DFT results

When Au2 Bi4 O9 [P-421c] is calculated with r2SCAN with the gap of HSE06, with independent particles, the highest principal refractive index n_max (633 nm) is 2.68.